Computed values

formula & space group & method & result \\
\hline
CrSbF$_4$ & No. 31 & r2SCAN+U & number of electrons in occupied 3d states per Cr atom 4.2; chromium 3d band centre (filled states only, valence band top at zero) -2.80 eV; number of electrons in occupied 5s states per Sb atom 1.8; antimony 5s band centre (filled states only, valence band top at zero) -8.00 eV; number of electrons in occupied 5p states per Sb atom 1.9; antimony 5p band centre (filled states only, valence band top at zero) -3.12 eV \\
Sc$_6$C$_2$S & No. 162 & r²SCAN & unscreened Drude plasma energy 2.07 eV; unscreened plasma energy (minimum over polarisation directions) 1.96 eV; energy of the lowest-lying plasmon 12.45 eV; solar absorptance at zero transmittance 58 %; daylight transmittance of a 10 nm film 52 %; width of the hyperbolic frequency range 0.00 eV \\
BaAuNpTe$_3$ & No. 63 & r2SCAN+rVV10 & largest magnetic moment from the spin density integrated over an atomic sphere 3.84 μB; splitting between spin-up and spin-down bands averaged over the top 1 eV of filled states 0.092 eV; average spin splitting in the lowest 1 eV of unoccupied states 0.065 eV \\
Rb$_2$USb$_2$Se$_6$ & No. 12 & r2SCAN+rVV10 & calculated band-gap energy 0.97 eV \\